When ReTa11Y4O36 in P1, no. 1 is calculated with r2SCANh (remark: the magnetic order is undecided), the magnetic moment per formula unit is 2.00 μB. When Ce2CuRuSi2 in P-4m2 is calculated with TASK (remark: another spin order may be lower), the net moment per formula unit is 2.83 μB. We ran r2SCAN+rVV10 on NbCsI6 in F-43m, no. 216 and found that its total spin moment per formula unit is 0.00 μB. We ran PBE+U on CdGeCrO4 in Pnma and found that its magnetic moment is 0.00 μB/formula unit. We ran r2SCAN+U on MnMg2SbO6 in P1, no. 1 and found that its net moment per formula unit is 0.00 μB. We ran r2SCAN+rVV10 on La3RuN5 in I4/mcm and found that its net magnetic moment is 0.00 μB per formula unit. We ran DFT (r2SCAN) on Mn3FeO8H in Cm, no. 8 and found that its net magnetisation per formula unit is 2.00 μB. When cubic inverse perovskite Ca3GeO is calculated with r2SCAN+rVV10, the total magnetic moment per formula unit is 0.00 μB. We ran r2SCAN+D4 on BiOSe in I4/mmm, no. 139 and found that its total spin moment per formula unit is 0.00 μB. When VNiB in Pnma is calculated with DFT (r2SCAN), the total magnetic moment is 0.00 μB/formula unit. When In6CoO12 in R-3, no. 148 is calculated with DFT (r2SCAN), the net magnetisation per formula unit is 3.00 μB. We ran r2SCAN+U on VLiPO4 in Pnma, no. 62 and found that its total magnetic moment per formula unit is 0.00 μB. When MnKCsF2Cl4 in I-4m2, no. 119 is calculated with DFT (PBEsol) (remark: another spin order may be lower), the net moment per formula unit is 3.00 μB. We ran DFT (r2SCAN) on CrMo2B2 in P4/mbm, no. 127 and found that its magnetic moment per formula unit is 0.00 μB. When Co5NbSc2B2 in P4/mbm, no. 127 is calculated with DFT (r2SCAN), the net moment is 2.14 μB/formula unit. When IrTeI in P3m1, no. 156 is calculated with rev-vdW-DF2, the magnetic moment is 0.00 μB/formula unit.